Fe-Co-Cu compound Fe2CoCu (space group No. 47) | LDA (remark: doubtful; another spin order may be lower) | total magnetic moment per formula unit: 5.84 μB
La-Sc-Ga compound La2ScGa6 (space group No. 187) | r2SCAN | total magnetization per formula unit: 0.00 Bohr magnetons
potassium bismuth chromium selenide K2BiCrSe4 (space group No. 10) | r²SCAN+rVV10 | net moment per formula unit: 0.00 μB
Cs2LaMg3F12 (space group R-3m) | r2SCAN | net moment: 1.00 μB/formula unit
YGeNbO6 (space group P312) | r2SCAN | total spin moment per formula unit: 0.00 μB
gadolinium magnesium oxide Gd2MgO4 (space group No. 164) | r2SCAN | total magnetization per formula unit: 0.00 Bohr magnetons
Cu2Fe3Nb(PO4)6 (space group No. 1) | r²SCAN+U | net moment: 5.00 μB/formula unit
Cr3Te2Se2 (space group No. 12) | r²SCAN+rVV10 (remark: other calculations of this phase find no net moment) | total magnetization per formula unit: 10.00 Bohr magnetons